DFT results

ZrTiSn (space group I4/mmm), (100) surface, 4.0 Å film by PBEsol+DMFT => coefficient of the T-linear term in the electronic heat capacity 21.525 mJ/(mol K²)
neodymium dioxymonocyanamide (Nd2O2(CN2)) (space group P-3m1) by DFT (r2SCAN) => CV at 50 K 22.4 J/(mol K), CV at 100 K 60.9 J/(mol K), CV at 200 K 107.1 J/(mol K), CV at 298 K 129.5 J/(mol K), CV at 600 K 154.7 J/(mol K), CV at 1000 K 165.2 J/(mol K)
lithium magnesium germanate (Li2MgGeO4) (space group Pmn21) by harmonic phonons in HSE06 (as a correction to r2SCAN's) => HSE06 vibrational entropy S_vib at 298 K 117.6 J/(mol K), CV (298 K, harmonic, HSE06) 140.0 J/(mol K), first phononic band gap edge ratio ω_top/ω_bottom from HSE06 (1 when there is no gap) 1.14, ω_max(Γ) (HSE06, no LO-TO splitting) 782 cm⁻¹, HSE06 imaginary soft-mode frequency (most negative value, 0 if none) 0 cm⁻¹, minimum Γ-point optical mode frequency with the HSE06 hybrid functional (imaginary modes negative) 127 cm⁻¹
YNiGe (space group P4/nmm) by PBEsol+DMFT => coefficient of the T-linear term in the electronic heat capacity 8.607 mJ/(mol K²)
ordered LaRh2Sb1.5As0.5 (space group P-4m2) by DFT (r2SCAN) => energy above hull (E_hull) 25 meV per atom, cohesive energy of the solid 4.98 eV per atom, N(EF) 0.53 per eV per atom, bare Sommerfeld coefficient 6.25 mJ/(mol K²), theoretical density 8.90 g/cc, ΔHf (incl. SOC) -0.962 eV per atom
Ca2Ag5Zn5 (space group Pmmm) by DFT (r2SCAN) => energy above hull (E_hull) 1 meV per atom, cohesive energy of the solid 2.38 eV per atom, N(EF) 0.42 per eV per atom, bare Sommerfeld coefficient 11.9 mJ/(mol K²), theoretical density 6.97 g/cc
Cu3Au-type TiPt3 by PBEsol+DMFT => coefficient of the T-linear term in the electronic heat capacity 3.112 mJ/(mol K²)
LaRh2SnP (space group P4/nmm) by DFT (r2SCAN) => energy above hull (E_hull) 20 meV per atom, cohesive energy of the solid 5.32 eV per atom, N(EF) 0.55 per eV per atom, bare Sommerfeld coefficient 6.50 mJ/(mol K²), theoretical density 8.67 g/cc, ΔHf (incl. SOC) -1.031 eV per atom
FeCo2Ge4 (space group C2/m), +2.4% biaxial strain parallel to (001) by PBEsol+DMFT => coefficient of the T-linear term in the electronic heat capacity 24.563 mJ/(mol K²)
MgHg2 (space group I4/mmm) by DFT (r2SCAN) => 50 K vibrational entropy 39.3 J/(mol K), 100 K vibrational entropy 77.7 J/(mol K), 200 K vibrational entropy 125.1 J/(mol K), 298 K vibrational entropy 153.9 J/(mol K), 600 K vibrational entropy 205.5 J/(mol K), 1000 K vibrational entropy 243.6 J/(mol K)
MnV4O12 (space group C2) by r2SCAN+U => CV at 50 K 53 J/(mol K), CV at 100 K 128 J/(mol K), CV at 200 K 238 J/(mol K), CV at 298 K 301 J/(mol K), CV at 600 K 379 J/(mol K), CV at 1000 K 406 J/(mol K)
Tl2MnOsO6 (space group Fm-3m) by r2SCAN+U => energy above hull (E_hull) 81 meV per atom, N(EF) 0.05 per eV per atom, bare Sommerfeld coefficient 1.2 mJ/(mol K²), theoretical density 9.34 g/cc, ΔHf (incl. SOC) -1.220 eV per atom
ZrW4O12 (space group I4/mmm) by DFT (r2SCAN) => energy above hull (E_hull) 118 meV per atom, cohesive energy of the solid 6.61 eV per atom, N(EF) 0.25 per eV per atom, bare Sommerfeld coefficient 10.2 mJ/(mol K²), theoretical density 8.01 g/cc, ΔHf (incl. SOC) -2.384 eV per atom
Ca2AuGa5 (space group Cmcm) by DFT (r2SCAN) => energy above hull (E_hull) 29 meV per atom, cohesive energy of the solid 3.27 eV per atom, N(EF) 0.32 per eV per atom, bare Sommerfeld coefficient 6.08 mJ/(mol K²), theoretical density 6.39 g/cc, ΔHf (incl. SOC) -0.553 eV per atom
TiV2CrC4 (space group R3m) by PBEsol+DMFT => coefficient of the T-linear term in the electronic heat capacity 11.592 mJ/(mol K²)
palladium disulfide (PdS2) (space group C2/m) by r2SCAN+rVV10 => CV at 50 K 16.2 J/(mol K), CV at 100 K 35.7 J/(mol K), CV at 200 K 58.2 J/(mol K), CV at 298 K 66.3 J/(mol K), CV at 600 K 72.6 J/(mol K), CV at 1000 K 74.1 J/(mol K) [observed: PdS2 (Pbca): heat capacity = 15.748 cal/(mol K) (298 K)]